First-principles data

With DFT (r2SCAN), we obtain for LaNi2Au (Pmma) a unit cell volume of 142.6 Å³, a number of atoms in the cell of 8 and a volume per atom of 17.83 Å³.

Calculations on In2CN2O2 (P63/mmc) with DFT (r2SCAN) yield a unit cell volume of 174.7 Å³ and a number of formula units Z of 2.